Computed values

With HSEsol, we obtain for Ti2Pt2NiCuAl2 (P-4m2, #115) (ε = -3% along [001], all other strain components zero) a calculated E_gap of 0.00 eV.
Calculations on the silicon/Si1−xGex (x = 0.875) heterojunction, coherently strained to (001)-oriented Si0.5Ge0.5 with HSE06 + spin-orbit coupling yield a conduction band offset of Si0.125Ge0.875 with respect to Si of 0.641 eV, a valence band offset of Si with respect to Si0.125Ge0.875 of -0.657 eV, a calculated band gap of Si of 0.793 eV and a calculated band gap of Si0.125Ge0.875 of 0.777 eV.
With hybrid DFT (HSE06), we obtain for SrIrTeO6 (P312, #149) a maximum absolute local magnetic moment on Ir (atomic-sphere integration) of 0.49 Bohr magnetons and a maximum absolute local magnetic moment on O (atomic-sphere integration) of 0.11 Bohr magnetons.
Calculations on MnAt2 (C2/m, #12) with HSE06+D3(BJ) yield an electron effective mass m* of 0.19 m_e.
Calculations on BaBPO5 (barium borophosphate) (P3121, #152) with DFT (r2SCAN) yield a low-frequency dielectric constant of 7.8.
With r2SCAN+rVV10, we obtain for Sr3As2 (tristrontium diarsenide) (Pnma, #62) a hole effective mass along b of 0.70 m_e, an effective hole mass parallel to a of 1.2 m_e and a mh* (∥ c) of 1.2 m_e.
With DFT (r2SCAN), we obtain for Ca2Pt3Zn (R-3m, #166) a nearest-neighbour bond length d(Pt–Zn) of 2.61 angstrom and a nearest-neighbour bond length d(Ca–Pt) of 3.03 angstrom.
With r2SCAN+rVV10 with HSE06 band edges, we obtain for Se substituting for P in BaP4Te2 (Pnma, #62) (growth environment most conducive to this defect, lattice site 4c (0.1, 0.25, 0.67)) (remark: further charges may be stable) an energy of formation for net charge +1 with the electron chemical potential at the VBM of 0.40 eV, an energy of formation for net charge 0 with the electron chemical potential at the VBM of 1.42 eV and an energy of formation for net charge -1 with the electron chemical potential at the VBM of 2.35 eV.
Calculations on BaAg2GeSe2S2 (C2, #5) with r2SCAN+rVV10 and r2SCAN (remark: signs depend on the cell's orientation) yield a piezoelectric constant e14 of 0.00 C m⁻², a piezoelectric constant e16 of 0.10 C m⁻², a piezoelectric constant e21 of 0.06 C m⁻², a piezoelectric constant e22 of 0.08 C m⁻², a piezoelectric constant e23 of 0.09 C m⁻² and a piezoelectric constant e25 of -0.15 C m⁻².
With DFT (r2SCAN), we obtain for InV9S12 (R-3) an average volume per atom of 17.7 Å³/atom.
Calculations on Hf2Cu2Al3 (Cmcm, #63) with DFT (r2SCAN) yield a 450 nm reflectance of 53 %, a 550 nm reflectance of 57 %, a 633 nm reflectance of 57 % and a 650 nm reflectance of 57 %.
Calculations on interstitial H in AgCuInGaTe4 (I-4) with hybrid DFT (HSE06) yield a (+/-) transition level above the valence band of 0.64 eV and a (+/-) transition level below the conduction band of 0.47 eV.
With r2SCAN+rVV10, we obtain for AgGa2Se4 (P-42m, #111) an avg. Bader vol. (Ag) of 22.7 Å^3, an avg. Bader vol. (Ga) of 14.3 Å^3 and an avg. Bader vol. (Se) of 30.7 Å^3.
Calculations on C12H12N2O2 (P21/c) with r2SCAN+rVV10 yield an average volume per atom of 8.4 Å³/atom.
Calculations on a Ga monovacancy in ordered Ga0.5Al0.5Sb (P-4m2, #115) with r2SCAN+rVV10 with HSE06 band edges yield an unpaired-electron count n_unp at a net charge of +1 of 0.00, an unpaired-electron count n_unp at a net charge of -1 of 0.00, an unpaired-electron count n_unp at a net charge of -2 of 1 and an unpaired-electron count n_unp at a net charge of -3 of 0.00.
Calculations on RbNaTe5 (Cm, #8) with r2SCAN+rVV10 yield a hole effective mass along b of 0.18 m_e, a hole effective mass mh* at 12° from [001] of 0.47 m_e and a hole eff. mass (12° from bc-plane normal) of 0.81 m_e.
Calculations on a Ta monovacancy in scheelite-type yttrium orthotantalate (under the most favorable growth conditions for the defect) with r2SCAN with HSE06 band edges yield an energy of formation for net charge -5 with the electron chemical potential at the VBM of 18.19 eV.
With r2SCAN+U, we obtain for Y2V2O7 (Fd-3m, #227) an yttrium electric field gradient (Vzz) of -13.9 ×10²¹ V/m², a ηQ(Y) of 0.00, a vanadium electric field gradient (Vzz) of -7.42 ×10²¹ V/m², a ηQ(V) of 0.00, a size of the V NMR quadrupolar coupling CQ of 9.33 MHz and a highest ν_NQR(V) of 2.00 MHz.
With DFT (r2SCAN), we obtain for a neutral P monovacancy in Zn2PN3 (Cmc21, #36) (P-rich limit) an energy of formation with atoms fixed at their unrelaxed positions of 12.50 eV and a Δμ_tot of 1 Bohr magnetons.
Calculations on C30H28O4S4 (P-1, #2) with r2SCAN+rVV10 yield a conduction-band density-of-states effective mass of 5.2 m_e, a Nc at room temperature of 3e+20 cm⁻³, a spacing of the two lowest CBs of 0.04 eV, a mh* of 12 m_e, a hole density-of-states effective mass of 9.1 m_e and a 300 K effective density of valence-band states NV of 6.9e+20 cm⁻³.
Calculations on Ti5Ag (Cmmm, #65) with DFT (r2SCAN) yield a titanium 3d occupation number per atom of 2.9, a centre of gravity of the occupied Ti 3d states with respect to the Fermi energy of -1.13 eV, a silver 4d occupation number per atom of 9.7 and a centre of gravity of the occupied Ag 4d states with respect to the Fermi energy of -5.24 eV.
Calculations on Ca3Ti2O7(100) on a SrTiN2(001) substrate with r2SCAN+rVV10 yield a separation work of 1.88 J m-2, a minimum interfacial distance of 2.36 angstrom and an interface dipole potential step ΔV of 0.38 eV.
With PBE0, we obtain for ZrPtSn (F-43m, #216) a calculated E_gap of 1.94 eV.
Calculations on yttrium orthosilicate (10-1) on top of praseodymium oxysulfide (0001) with r2SCAN+rVV10 with HSE06 band edges (remark: 4f levels left out) yield a valence band offset of Y2SiO5 with respect to Pr2O2S of -1.98 eV and a conduction band offset of Y2SiO5 with respect to Pr2O2S of 0.70 eV.